DFT results

formula	symmetry	theory	remark	net magnetic moment per formula unit [μB]
Hf8C3N2	C2/m, no. 12	r²SCAN	-	0.00
PbCu4(AsO4)3	P-1, no. 2	r²SCAN	-	2.0
CoGa2O6	Pnnm, no. 58	HSE	another spin order may be lower	3.00
Pd16Se7	I-43m, no. 217	GGA-PBEsol	-	0.00
RbHgCl	P4/nmm, no. 129	r2SCAN+rVV10	-	0.00
LaAuO2	R-3m, no. 166	r²SCAN	-	0.00
GeSbTe3	R3m, no. 160	r2SCAN+rVV10	-	0.00
WTeS	R3m, no. 160	rev-vdW-DF2	-	0.00
Fe5Co2Ni3	P2/m, no. 10	GGA-PBE	another spin order may be lower	17.43
NiPd6Sn	Fm-3m	GGA-PBEsol	-	1.07
FeRu3	Pmm2, no. 25	r²SCAN	-	0.00
Pu2Pt3Au	R-3m, no. 166	GGA-PBE	-	11.03
BaIn2SnS6	C2/m, no. 12	GGA-PBE	-	0.00
NbRhSi	Pnma, no. 62	GGA-PBE	-	0.00
Sn2Ge3Te5	R3m, no. 160	r2SCAN+rVV10	-	0.00
TiCo2Al2	I4/mmm	DFT-LDA	another spin order may be lower	2.57